{"compound": "NiO20P4Ti4", "space_group": "P21/c", "method": "r²SCAN+U", "dNN(P–O) [angstrom]": 1.52, "dNN(Ti–O) [angstrom]": 1.76, "dNN(Ni–O) [angstrom]": 1.98}
{"compound": "MgPd2Zn2Zr", "space_group": "P-3m1", "method": "DFT-r2SCAN", "Vzz at the Zn nucleus [×10²¹ V/m²]": 7.22, "ηQ(Zn)": 0.00, "magnitude of CQ(Zn) [MHz]": 21.3, "highest NQR transition frequency for Zn [MHz]": 6.39}